First-principles data

Q: What does rev-vdW-DF2 give for trigonal Pb2SnS2Se (space group P-3m1, #164)?
A: The bulk modulus is 51 GPa.

Task: estimate the DFT-r2SCAN result for orthorhombic RbBe2PS (space group Amm2, #38).
Answer: formation enthalpy -0.83 eV atom⁻¹